Formula & Symmetry & Theory & Bulk modulus B [GPa] \\
\hline
triclinic C$_7$H$_7$Ag$_2$BrO$_8$S & P$\bar{1}$, No. 2 & r2SCAN+rVV10 & 23.2 \\
monoclinic Ba$_5$SiO$_4$Cl$_6$ & C2/c, No. 15 & r2SCAN & 35.6 \\
Au2Ga2Se3S & C2 & r2SCAN & 31.3 \\
Aurivillius-phase SrBi$_2$Nb$_2$O$_9$ & Cmc2$_1$, No. 36 & r2SCAN & 71.4 \\